{"compound": "Ca2Pt4GaSn3", "space_group": "P-4m2", "method": "DFT (r2SCAN)", "CIE 1976 lightness": 83, "color coordinate a*": -3, "b* coordinate in CIELAB colour space": 15, "C* (CIELAB color)": 15}
{"compound": "MgGa12", "space_group": "Im-3", "method": "DFT-PBEsol", "mean density of states in a window of roughly ±0.4 eV centred on EF [states/eV per atom]": 0.399}
{"compound": "Cs2PtF6 (cesium hexafluoroplatinate(IV))", "space_group": "P-3m1", "system": "T = 300 K", "method": "DFT (r2SCAN)", "median phonon mean free path for heat conduction [nm]": 6.6, "median phonon group velocity (heat-carrying modes) [km/s]": 1.3, "median τ of heat-carrying phonons [ps]": 4.5}
{"compound": "C8H3NOS2", "space_group": "P21/c", "method": "r²SCAN+rVV10", "ΔE(VB1–VB2) [eV]": 0.00}
{"compound": "Na2Rb2SSe", "space_group": "P4mm", "method": "DFT (r2SCAN)", "electron effective mass m* [m_0]": 0.31}
{"compound": "YNi6Zn6 (110)", "space_group": "Immm", "system": "nonmagnetic calculation", "method": "DFT (r2SCAN)", "specific surface energy [J m⁻²]": 1.65}
{"compound": "AgRhSe2", "space_group": "R-3m", "method": "DFT (r2SCAN)", "ab-plane effective electron mass [m_0]": 0.27, "electron m* (∥ c) [m_0]": 0.23}
{"compound": "CuAu-ordered Ga2AsP", "system": "n-type carriers", "method": "HSE06 with spin–orbit coupling", "(PF/τ)_max (300 K, abs(S) ≥ 100 μV/K) [×10¹⁰ W/(m K² s)]": 16, "(PF/τ)_max (600 K, abs(S) ≥ 100 μV/K) [×10¹⁰ W/(m K² s)]": 65}
{"compound": "SrCaN", "space_group": "P21/m", "method": "r²SCAN+rVV10", "E_exf [meV Å⁻²]": 65.9, "exfoliation energy [meV atom⁻¹]": 260, "exfoliation energy for a more favorable stacking order [meV Å⁻²]": 66.8, "monolayer density of states at the Fermi level [per eV per atom]": 0.42, "monolayer work function [eV]": 3.60}
{"compound": "LaBiO3", "space_group": "C2/c", "method": "DFT (r2SCAN)", "ΔE_hull [meV atom⁻¹]": 89, "E_coh per atom [eV per atom]": 5.40, "density [g/cc]": 6.83, "ΔHf (incl. SOC) [eV per atom]": -2.374}
{"compound": "CuAu2Ga2", "space_group": "Cmc21", "method": "DFT (r2SCAN)", "electric field gradient Vzz at Cu [×10²¹ V/m²]": -1.56, "copper electric field gradient (EFG) asymmetry parameter": 0.46, "magnitude of CQ(Cu) [MHz]": 8.27, "highest Cu NQR frequency [MHz]": 4.28}
{"compound": "Ba2Cd2O2TeS", "space_group": "P3m1", "method": "r²SCAN+rVV10", "effective hole mass parallel to the ab plane [m_0]": 0.50}
{"compound": "CaAl4O7 (calcium dialuminate)", "space_group": "C2/c", "system": "neutral vacancy on the aluminum sublattice, Wyckoff position 8f (0.12, 0.44, 0.74), in the Al-rich limit", "method": "DFT (r2SCAN)", "formation energy before relaxation [eV]": 14.11, "Δμ_tot [μB]": 1}
{"compound": "CaHgP2O7", "space_group": "P-1", "method": "DFT (r2SCAN)", "average net Bader charge per Ca atom [e]": 1.69, "average net Bader charge per Hg atom [e]": 1.24, "average net Bader charge per P atom [e]": 3.87, "average net Bader charge per O atom [e]": -1.52}
{"compound": "AlCr3Te6", "space_group": "P-31m", "method": "DFT (r2SCAN)", "volume per atom [Å^3/atom]": 25.7}
{"compound": "Ti2V2O7", "space_group": "P-1", "method": "hybrid DFT (HSE06)", "calculated direct band gap [eV]": 2.41}
{"compound": "K2Ge(IO3)6", "space_group": "R-3", "system": "barium atom occupying a potassium lattice site, μi fixed by the host's decomposition phases", "method": "r²SCAN with HSE06 band edges", "remark": "further charges may be stable", "defect formation energy ΔHD,q (q = +1, EF = EV) [eV]": -1.51}
{"compound": "LaAu2Si2", "space_group": "I4/mmm", "method": "DFT (r2SCAN)", "ΔHf [eV per atom]": -0.69}
{"compound": "BaMgZnS3", "space_group": "Cmcm", "system": "T = 300 K", "method": "DFT (r2SCAN)", "median phonon mean free path for heat conduction [nm]": 9.4, "median phonon group velocity (heat-carrying modes) [km/s]": 2.2, "median τ of heat-carrying phonons [ps]": 4.7}
{"compound": "Ca3Cu2Zn3", "space_group": "Cmcm", "method": "DFT (r2SCAN)", "electric field gradient Vzz at Cu [×10²¹ V/m²]": 1.93, "copper electric field gradient (EFG) asymmetry parameter": 0.02, "magnitude of CQ(Cu) [MHz]": 10.2, "highest Cu NQR frequency [MHz]": 5.12}
{"compound": "Nb2WCo4Ag", "space_group": "Pmmm", "method": "DFT-PBEsol", "volume per atom [Å^3/atom]": 13.2}
{"compound": "NaZn2GaO4", "space_group": "I-42m", "method": "HSE12", "calculated direct band gap [eV]": 3.847}
{"compound": "BiInS2", "space_group": "C2/m", "method": "r²SCAN+rVV10", "6s-projected local density of states at the Fermi level per eV per bismuth atom": 0.00, "6p-projected local density of states at the Fermi level per eV per bismuth atom": 0.086, "5s-projected local density of states at the Fermi level per eV per indium atom": 0.006, "5p-projected local density of states at the Fermi level per eV per indium atom": 0.001, "3p-projected local density of states at the Fermi level per eV per sulfur atom": 0.009}
{"compound": "Ca2RuIn", "space_group": "Pmma", "method": "DFT (r2SCAN)", "ΔHf [eV per atom]": -0.16}
{"compound": "L12 YbIn3", "method": "DFT (r2SCAN)", "interband imaginary permittivity ε″ at 0.5 eV": 75, "interband imaginary permittivity ε″ at 0.75 eV": 106, "interband imaginary permittivity ε″ at 1 eV": 74, "interband imaginary permittivity ε″ at 1.25 eV": 58, "interband imaginary permittivity ε″ at 1.5 eV": 55, "interband imaginary permittivity ε″ at 2 eV": 22}
{"compound": "Cl", "space_group": "Cmce", "method": "r²SCAN+rVV10", "electric field gradient Vzz at Cl [×10²¹ V/m²]": 53.5, "chlorine electric field gradient (EFG) asymmetry parameter": 0.09, "magnitude of CQ(Cl) [MHz]": 106, "highest Cl NQR frequency [MHz]": 52.9}
{"compound": "Ti4RhCu", "space_group": "Cmmm", "method": "DFT (r2SCAN)", "Ti 3d PDOS per atom integrated over occupied states": 2.9, "titanium 3d band centre (filled states only, Fermi level at zero) [eV]": -1.57, "Rh 4d PDOS per atom integrated over occupied states": 8.4, "rhodium 4d band centre (filled states only, Fermi level at zero) [eV]": -3.43, "Cu 3d PDOS per atom integrated over occupied states": 9.7, "copper 3d band centre (filled states only, Fermi level at zero) [eV]": -3.63}
{"compound": "Ag2HgSnSe2S2", "space_group": "Fmm2", "method": "r²SCAN+rVV10", "mean on-site interatomic force constant (IFC) for Ag [N/m]": 51, "mean on-site interatomic force constant (IFC) for Hg [N/m]": 61, "mean on-site interatomic force constant (IFC) for Sn [N/m]": 193, "mean on-site interatomic force constant (IFC) for Se [N/m]": 114, "mean on-site interatomic force constant (IFC) for S [N/m]": 121}
{"compound": "HoRh3C", "space_group": "Pm-3m", "method": "DFT (r2SCAN)", "CIE 1976 lightness": 79, "color coordinate a*": -6, "b* coordinate in CIELAB colour space": 0.00, "C* (CIELAB color)": 6}
{"compound": "Sr2Rh3PdGa4", "space_group": "P-4m2", "method": "DFT (r2SCAN)", "interband imaginary permittivity ε″ at 3 eV": 8.5, "interband imaginary permittivity ε″ at 5 eV": 3.5}
{"compound": "Cd2SeTe(110) covered by Mg", "method": "DFT (r2SCAN)", "interface energy per unit area [J m⁻²]": -0.73}
{"compound": "YRuBN", "space_group": "P4/nmm", "method": "DFT (r2SCAN)", "volume per atom [Å^3/atom]": 12.6}